First-principles data

formula & symmetry & theory & relative DMFT spectral weight of the magnetic ions at the poorer gap edge (taken as 0 for no gap or a gap set by a wide band) [%] \\
\hline
Ba3Ru2O7 & I4/mmm & r²SCAN+DMFT at 600 K & 0.00 \\